First-principles data

Be4 Cd1 S5 in I4̄m2; GGA-PBEsol; softest optical mode frequency at q = 0 (negative if unstable): 63.78 1/cm; average ε∞: 5.677; orientation-averaged linear thermal expansion coefficient αL(300 K): 5.313 ppm/K; Grüneisen parameter at 300 K: 0.698; Cp (300 K): 193.9 J/(mol K); third-law entropy at 298.15 K: 201.8 J/(mol K)
Ga3 Mn1 V12 in Pmmm; r2SCAN meta-GGA; distance to the convex hull: 32 meV per atom; cohesive energy: 4.44 eV atom⁻¹; DOS at EF: 0.88 per eV per atom; unrenormalised electronic heat capacity coefficient: 33.3 mJ/(mol K²); theoretical density: 6.83 g/cm3
S8 Ti4 V1 in C2/m; r2SCAN meta-GGA; distance to the convex hull: 0.0 meV per atom; cohesive energy: 5.18 eV atom⁻¹; DOS at EF: 0.41 per eV per atom; unrenormalised electronic heat capacity coefficient: 12.5 mJ/(mol K²); theoretical density: 3.50 g/cm3
Cr1 Mo1 S2 Se2 in P6̄m2; r2SCAN+rVV10; phonon entropy Sph(50 K): 10.8 J/(mol K); phonon entropy Sph(100 K): 40.8 J/(mol K); phonon entropy Sph(200 K): 104.4 J/(mol K); phonon entropy Sph(298 K): 154.2 J/(mol K); phonon entropy Sph(600 K): 251.4 J/(mol K); phonon entropy Sph(1000 K): 326.4 J/(mol K)
Al2 As1 Rh5 in Pbam; r2SCAN meta-GGA; distance to the convex hull: 47 meV per atom; cohesive energy: 5.39 eV atom⁻¹; DOS at EF: 0.68 per eV per atom; unrenormalised electronic heat capacity coefficient: 12.88 mJ/(mol K²); theoretical density: 9.74 g/cm3
Co3 Cu1 Ge4 La2 in P4̄m2; r2SCAN meta-GGA; distance to the convex hull: 70 meV per atom; cohesive energy: 4.63 eV atom⁻¹; DOS at EF: 0.65 per eV per atom; unrenormalised electronic heat capacity coefficient: 15.2 mJ/(mol K²); theoretical density: 7.76 g/cm3
Ge1 Ru5 Ti4 in P4/mmm; r2SCAN meta-GGA; distance to the convex hull: 67 meV per atom; cohesive energy: 6.15 eV atom⁻¹; DOS at EF: 0.16 per eV per atom; unrenormalised electronic heat capacity coefficient: 3.8 mJ/(mol K²); theoretical density: 8.99 g/cm3
Ru3 Se8 in R3̄; r2SCAN meta-GGA; distance to the convex hull: 67 meV per atom; cohesive energy: 3.92 eV atom⁻¹; DOS at EF: 0.50 per eV per atom; unrenormalised electronic heat capacity coefficient: 13.0 mJ/(mol K²); theoretical density: 7.13 g/cm3
As2 Ce1 Y1 in R3̄m; r2SCAN+rVV10; distance to the convex hull: 2 meV per atom; cohesive energy: 5.48 eV atom⁻¹; DOS at EF: 0.65 per eV per atom; unrenormalised electronic heat capacity coefficient: 6.12 mJ/(mol K²); theoretical density: 6.05 g/cm3
Mg2Ru2Sn in P4/mbm, (100) surface, 6.6 Å film; PBEsol+DMFT; Sommerfeld coefficient γ: 28.595 mJ/(mol K²)
Fe2Si in Cmcm; r2SCAN meta-GGA; distance to the convex hull: 70 meV per atom; cohesive energy: 4.83 eV atom⁻¹; DOS at EF: 0.68 per eV per atom; unrenormalised electronic heat capacity coefficient: 4.83 mJ/(mol K²); theoretical density: 6.79 g/cm3 [measured: Fe2Si (phase not stated): density = 7 g/cm³]
Co3 Ni4 Pt1 in P4/mmm; PBEsol+DMFT; Sommerfeld coefficient γ: 187.60 mJ/(mol K²)
Ti4Sn2N in I4/mmm; r2SCAN meta-GGA; distance to the convex hull: 58 meV per atom; cohesive energy: 5.11 eV atom⁻¹; DOS at EF: 0.74 per eV per atom; unrenormalised electronic heat capacity coefficient: 12.11 mJ/(mol K²); theoretical density: 6.19 g/cm3; spin-orbit-corrected formation energy per atom: -0.816 eV atom⁻¹
Cu1 Ga1 Se1 Te1 in Cc; r2SCAN+rVV10; phonon entropy Sph(50 K): 21.6 J/(mol K); phonon entropy Sph(100 K): 58.0 J/(mol K); phonon entropy Sph(200 K): 114.4 J/(mol K); phonon entropy Sph(298 K): 151.2 J/(mol K); phonon entropy Sph(600 K): 219.2 J/(mol K); phonon entropy Sph(1000 K): 270.0 J/(mol K)
N4 O2 Zr9 in P3̄c1; r2SCAN meta-GGA; distance to the convex hull: 29 meV per atom; cohesive energy: 6.90 eV atom⁻¹; DOS at EF: 0.37 per eV per atom; unrenormalised electronic heat capacity coefficient: 12.9 mJ/(mol K²); theoretical density: 6.97 g/cm3
Co4 Sc1 Zr3 in Pmmm; r2SCAN meta-GGA; distance to the convex hull: 1 meV per atom; cohesive energy: 5.33 eV atom⁻¹; DOS at EF: 0.48 per eV per atom; unrenormalised electronic heat capacity coefficient: 9.12 mJ/(mol K²); theoretical density: 7.05 g/cm3
DyPdPb in P-62m; r2SCAN meta-GGA; phonon entropy Sph(50 K): 25.5 J/(mol K); phonon entropy Sph(100 K): 63.3 J/(mol K); phonon entropy Sph(200 K): 110.7 J/(mol K); phonon entropy Sph(298 K): 139.8 J/(mol K); phonon entropy Sph(600 K): 191.4 J/(mol K); phonon entropy Sph(1000 K): 229.5 J/(mol K)
SrMg4O5 in Pmmn; PET-MAD, harmonic, on a structure that the potential relaxed and DFT didn't; ω_upper/ω_lower of the lowest phonon gap (MLIP, 1 if none): 1; vibrational zero-point energy calculated with a machine learning force field: 66.5 meV per atom; harmonic lattice entropy at 298 K from ML force field phonons: 168 J/(mol K)
TiPd6Au2 in Fmmm; r2SCAN meta-GGA; distance to the convex hull: 11 meV per atom; cohesive energy: 4.37 eV atom⁻¹; DOS at EF: 0.43 per eV per atom; unrenormalised electronic heat capacity coefficient: 9.18 mJ/(mol K²); theoretical density: 12.93 g/cm3; spin-orbit-corrected formation energy per atom: -0.366 eV atom⁻¹
Ni1 Si1 Zr1(001) surface in I4/mmm, 6.5 Å film; PBEsol+DMFT; Sommerfeld coefficient γ: 15.834 mJ/(mol K²)
Fr1 Mn2 O18 P6 in C2/m; r2SCAN+U; distance to the convex hull: 2 meV per atom; DOS at EF: 0.10 per eV per atom; unrenormalised electronic heat capacity coefficient: 6.2 mJ/(mol K²); theoretical density: 3.36 g/cm3; spin-orbit-corrected formation energy per atom: -2.411 eV atom⁻¹
Li1 O2 Rh1 in Fd3̄m; r2SCAN meta-GGA; CV,m at 50 K: 7.2 J/(mol K); CV,m at 100 K: 26.0 J/(mol K); CV,m at 200 K: 60.0 J/(mol K); CV,m at 298 K: 77.2 J/(mol K); CV,m at 600 K: 93.2 J/(mol K); CV,m at 1000 K: 97.2 J/(mol K)
Co5 Ni1 Rh2 in Cm; PBEsol+DMFT; Sommerfeld coefficient γ: 97.36 mJ/(mol K²)
Al1 Ba4 Zn3 in Pmm2; r2SCAN meta-GGA; distance to the convex hull: 11 meV per atom; cohesive energy: 2.22 eV atom⁻¹; DOS at EF: 0.67 per eV per atom; unrenormalised electronic heat capacity coefficient: 12.64 mJ/(mol K²); theoretical density: 4.54 g/cm3
Ir3 Mo1 in Cmcm; PBEsol+DMFT; Sommerfeld coefficient γ: 6.792 mJ/(mol K²)
Ag2 Ca2 Ge2 La1 in R3̄m; r2SCAN meta-GGA; distance to the convex hull: 105 meV per atom; cohesive energy: 3.63 eV atom⁻¹; DOS at EF: 0.27 per eV per atom; unrenormalised electronic heat capacity coefficient: 4.55 mJ/(mol K²); theoretical density: 5.63 g/cm3
As2 Cu1 Sb1 in I4̄2d; r2SCAN+rVV10; phonon entropy Sph(50 K): 20.8 J/(mol K); phonon entropy Sph(100 K): 56.0 J/(mol K); phonon entropy Sph(200 K): 111.2 J/(mol K); phonon entropy Sph(298 K): 148.0 J/(mol K); phonon entropy Sph(600 K): 216.0 J/(mol K); phonon entropy Sph(1000 K): 266.4 J/(mol K)
Au1 Fe2 Rh1 in P4/mmm; r2SCAN meta-GGA; distance to the convex hull: 97 meV per atom; cohesive energy: 4.60 eV atom⁻¹; DOS at EF: 0.62 per eV per atom; unrenormalised electronic heat capacity coefficient: 5.88 mJ/(mol K²); theoretical density: 12.17 g/cm3; spin-orbit-corrected formation energy per atom: -0.070 eV atom⁻¹
Ti4NbIr3 in Pmmm; r2SCAN meta-GGA; distance to the convex hull: 20 meV per atom; cohesive energy: 6.60 eV atom⁻¹; DOS at EF: 0.59 per eV per atom; unrenormalised electronic heat capacity coefficient: 11.12 mJ/(mol K²); theoretical density: 11.72 g/cm3; spin-orbit-corrected formation energy per atom: -0.779 eV atom⁻¹
Ga2 Pt4 Y3 in C2/m; r2SCAN meta-GGA; distance to the convex hull: 77 meV per atom; cohesive energy: 5.67 eV atom⁻¹; DOS at EF: 0.49 per eV per atom; unrenormalised electronic heat capacity coefficient: 10.35 mJ/(mol K²); theoretical density: 10.78 g/cm3; spin-orbit-corrected formation energy per atom: -1.120 eV atom⁻¹
Al2 Pt1 Ru1 in P4/mmm; r2SCAN meta-GGA; distance to the convex hull: 0.0 meV per atom; cohesive energy: 5.80 eV atom⁻¹; DOS at EF: 0.14 per eV per atom; unrenormalised electronic heat capacity coefficient: 1.28 mJ/(mol K²); theoretical density: 10.68 g/cm3; spin-orbit-corrected formation energy per atom: -0.995 eV atom⁻¹
Ba3 Ni2 O12 Sb2 Sr1 in P4̄m2; PBEsol+DMFT; Sommerfeld coefficient γ: 20.34 mJ/(mol K²)